Computed values

MnP-type iridium monosilicide; PET-OMat-S (machine-learned potential); unit cell volume (8 atoms) 116.2 Å³; volume per atom 14.52 Å³
SiH2Br6 in C2/c; r²SCAN+rVV10; volume of the conventional unit cell (Z = 4) 1009 Å³
B3Al3N5P in P3m1; DFT (PBEsol); volume of the unit cell (12 atoms) 112.1 Å³
Ni2PtCo2 in R3m; EAM (force field); conventional cell volume (hexagonal axes, Z = 3) 176.8 Å³
SnNpNaBr6 in P-31c; r²SCAN+U; cell volume (18 atoms) 616.3 Å³
NaTiS2 in R-3m; DFT (PBEsol); cell volume (hexagonal axes) 209.7 Å³; number of atoms in the cell 12
GaB3AsBi3 in Cm; hybrid DFT (HSE06); cell volume (16 atoms) 332.7 Å³
NpBaCs2F8 in I-4m2; DFT (r2SCAN); cell volume V 486.7 Å³; number of formula units Z 2
Ga11LuSi36C36N12 in Cm; DFT (r2SCAN); cell volume V 2037 Å³; number of formula units Z 2
LiLaSn2 in Cmcm; DFT (r2SCAN); unit cell volume (Z = 4) 404.6 Å³; volume per atom 25.29 Å³
Cd2Pb3S5 in C2/m; hybrid DFT (HSE06); cell volume V 483.1 Å³; number of formula units Z 2
CuIn4O7 in C2/m; DFT (PBEsol); unit cell volume (Z = 2) 327.1 Å³
Nb2TiCN2 in P-3m1; MACE-MPA-0 (machine-learned potential); cell volume V (6 atoms) 63.61 Å³; volume per atom 10.60 Å³
Sn2PtSrGe in I4mm; DFT (PBEsol); volume of the conventional unit cell (Z = 2) 237.3 Å³; volume per atom 23.73 Å³
LuScGa2O6 in P-3; MACE-MPA-0 (machine-learned potential); cell volume V 349.0 Å³; number of atoms in the cell 30
HfSiO4 in I41/amd; DFT (LDA); unit cell volume 249.9 Å³; number of atoms in the cell 24; volume per atom 10.41 Å³
PbMg2SiAs4 in I-4; CAM-B3LYP; conventional cell volume 416.3 Å³; number of atoms in the cell 16
Sn15Cd8TiMg8P32 in P-4; HSEsol; unit cell volume 1566 Å³; number of atoms in the cell 64; volume per atom 24.47 Å³
TlTi3C in Pm-3m; vdW-DF-cx; unit cell volume 75.65 Å³; number of atoms in the cell 5
PtPd4Mg in Cmmm; DFT (r2SCAN); unit-cell volume 180.7 Å³; number of formula units Z 2
SnAmCrEuO6 in F-43m; r²SCAN+U; volume of the unit cell 495.2 Å³; number of atoms in the cell 40
AlGa2As3 in Imm2; PET-MAD-S 1.6 (machine-learned potential); volume of the conventional unit cell (Z = 2) 274.3 Å³; volume per atom 22.85 Å³
Cu2YTe3 in C2/m; r²SCAN+rVV10; unit-cell volume (Z = 4) 643.4 Å³
LaPt2CuAl in I-4m2; DFT (r2SCAN); unit cell volume 190.7 Å³; number of formula units Z 2